First-principles data

Bi(01-12)/SnWO4(110) interface; r2SCAN+rVV10 with HSE06 band edges (remark: this method failed a lab check: a barrier's change between two metals on one substrate); electron barrier 0.15 eV; hole barrier 1.63 eV